First-principles data

## tetragonal Cd2SSe [P-4m2]
MACE-MPA-0 (machine-learned potential) results
cell volume V: 225.7 Å³
number of formula units Z: 2

## cubic MgCa3Se4 [P-43m]
r²SCAN results
unit-cell volume (8 atoms): 263.4 Å³

## orthorhombic HfInMnS3 [Cmcm]
r²SCAN results
conventional cell volume (Z = 4): 502.1 Å³

## cubic Mn4MoTi [F-43m]
MACE-MPA-0 (machine-learned potential) results
volume of the conventional unit cell: 303.4 Å³
number of atoms in the cell: 24